First-principles data

[r2SCAN] Hf4Si3Ge (space group Pm): volume of the conventional unit cell = 137.7 Å³, number of formula units Z = 1
[HSE06] Cu2ZnGeTe4 (space group I-42m): volume of the conventional unit cell = 439.4 Å³, number of atoms in the cell = 16
[r2SCAN] hexagonal CsVCl3 (space group P63/mmc) (remark: not the ground state): volume of the conventional unit cell (10 atoms) = 283.1 Å³
[PET-MAD-S 1.6 (machine-learned potential)] ScCo6Ge6 (space group P6/mmm): volume of the conventional unit cell = 166.7 Å³, number of formula units Z = 1, volume per atom = 12.83 Å³